DFT results

formula; symmetry; observed; theory; remark; result
Y2C3N6; #167; -; r²SCAN; -; "high-frequency relative permittivity 3.50; ionic dielectric constant 4.77; index of refraction 1.87; refractive index anisotropy (Δn) 0.532; below-bandgap Fresnel reflectance 0.092; electronic polarizability αe 19.4 Å³ per formula unit"
In3Al2P2As3; R3m; -; MN15-L; -; calculated band gap 1.4 eV
KN3; #166; KN3 (I4/mcm): formation enthalpy = -0.33 kcal/mol; RPA@r²SCAN; -; formation energy 0.0 eV/atom
Np2Tl2O7; #12; -; r²SCAN+U; -; calculated band gap 1.5 eV
ZrB12 (100) [Fm-3m] on top of BiVO4 (010) [C2/c]; -; -; r²SCAN+rVV10 with HSE06 band edges; this method failed a lab check: a barrier's change between two metals on one substrate; p-type Schottky barrier 2.86 eV
P6/mmm BaAg5(0001) on R32 Ni3Se2(10-11); -; -; r²SCAN+rVV10; -; "work of separation 1.45 J/m2; minimum interfacial distance 2.60 Å; work function of the film minus that of the substrate -1.69 eV"
Ag2TeSe3; #71; -; r²SCAN; -; "Re(ε) at 633 nm 1.2; ε″(633 nm) 32"
Ra2PtCmO6; #225; -; HSE06; -; calculated energy gap for one spin direction 4.16 eV
Eu2SF2; #164; -; r²SCAN; -; me* 0.88 m_e
RuCo3Y2; #166; -; r²SCAN; -; "Re(ε) at 633 nm 0.14; ε″(633 nm) 24"
P63/mmc BN(0001) on Fd-3m Ag2MoO4(111), fit 2; -; -; r²SCAN+rVV10; -; "work of separation 0.438 J/m2; minimum interfacial distance 2.45 Å; interface dipole potential -1.29 eV"
C21H44LiN3Si2; #1; -; r²SCAN+rVV10; -; "elastic stiffness constant C24 0.0 GPa; elastic stiffness constant C25 -0.9 GPa; elastic stiffness constant C26 -0.7 GPa; elastic stiffness constant C34 0.3 GPa; elastic stiffness constant C35 -1.6 GPa; elastic stiffness constant C36 1.2 GPa"
Zr4NbHgCdTlB8; P3m1; -; r²SCAN; -; "density 8.17 g/cc; decomposition energy (negative if stable) 66 meV per atom; E_coh 5.91 eV/atom; Fermi-level density of states 0.18 per eV per atom"
HfBeTe; #63; -; r²SCAN+rVV10; -; formation energy -0.7 eV/atom
C14H10Cl3NO4; #5; -; HSE06; -; "calculated smallest direct gap 4.16 eV; calculated E_gap with SO coupling 4.16 eV"
C7H10N6O8S; #2; -; r²SCAN+rVV10; -; me* 13.00 m_e